Computed values

Within HSE06 + spin-orbit coupling, holes in Sr4Bi2S (Cmce) is found to have a Seebeck coefficient at 600 K (doping 1e+18 per cm³) of 486 μV/K, a Seebeck coefficient at 600 K (doping 1e+19 per cm³) of 299 μV/K, a Seebeck coefficient at 600 K (doping 1e+20 per cm³) of 155 μV/K and a Seebeck coefficient at 600 K (doping 1e+21 per cm³) of 53 μV/K.
CaRh₃Si₇ (R3̄c, No. 167) was studied in r2SCAN, where its wavelength (dip in reflectance) equals 570 nm and its reflectance (dip in reflectance) equals 43 %.